Calculations on cubic CsSnCl3 (space group Pm-3m) with WC yield a unit-cell volume of 167.3 Å³ and a number of atoms in the cell of 5.

With r2SCAN, we obtain for PdAg2Sn4 (space group C2/m) a unit cell volume (Z = 2) of 314.2 Å³ and a volume per atom of 22.45 Å³.

Calculations on orthorhombic Cs3Sn2Br4Cl3 (space group Immm) with r²SCAN+rVV10 yield a cell volume V (24 atoms) of 916.1 Å³.

Calculations on tetragonal ZrVGe (space group P4/nmm) with r2SCAN yield a volume of the unit cell of 101.9 Å³, a number of atoms in the cell of 6 and a volume per atom of 16.99 Å³.

With PET-OMat-S (machine-learned potential), we obtain for monoclinic Y2NiSi2 (space group C2/m) a cell volume V (20 atoms) of 379.6 Å³.

Calculations on tetragonal Ca2Rh5Ga2Si (space group P4/mbm) with r2SCAN yield a conventional cell volume (Z = 2) of 319.0 Å³.

Calculations on orthorhombic LiHgZn (space group Pnma) with r2SCAN yield a conventional cell volume (12 atoms) of 206.3 Å³.

With MACE-MPA-0 (machine-learned potential), we obtain for rhombohedral InAl3N2As2 (space group R3m) a unit-cell volume (hexagonal axes) of 421.4 Å³ and a number of atoms in the cell of 24.

Calculations on cubic NbMo2 (space group Fd-3m) with r²SCAN+rVV10 yield a volume of the conventional unit cell (Z = 8) of 407.4 Å³.

With vdW-DF-cx, we obtain for TiO2 (space group P6222) a unit cell volume of 176.6 Å³ and a number of atoms in the cell of 9.

With SevenNet-0 (machine-learned potential), we obtain for tetragonal Ge4AsP3 (space group I4mm) a cell volume V of 313.1 Å³, a number of formula units Z of 2 and a volume per atom of 19.57 Å³.

With r2SCAN, we obtain for LaPdSi2 (space group Cmcm) a cell volume V of 315.2 Å³ and a number of atoms in the cell of 16.

Calculations on orthorhombic MoPdGeSi (space group Pmn2_1) with PBEsol yield a volume of the conventional unit cell of 119.7 Å³ and a number of atoms in the cell of 8.

Calculations on orthorhombic Cu5TeS3 (space group Pnma) with r2SCAN yield a unit-cell volume (36 atoms) of 638.6 Å³.

Calculations on orthorhombic CaPdAl (space group Pbcm) with r2SCAN yield a volume of the unit cell (12 atoms) of 250.2 Å³ and a volume per atom of 20.85 Å³.

Calculations on rhombohedral La2ScAlO6 (space group R-3) with MACE-MPA-0+D3(BJ) (machine-learned potential) yield a cell volume (hexagonal axes) of 359.9 Å³ and a number of atoms in the cell of 30.